Simulation summary

Within r2SCAN meta-GGA, Ir4La2Sb3Sn (P-4m2) is found to have a mean Bader charge on lanthanum atoms of 1.62 e, a mean Bader charge on iridium atoms of -1.18 e, a mean Bader charge on tin atoms of 0.59 e and a mean Bader charge on antimony atoms of 0.30 e.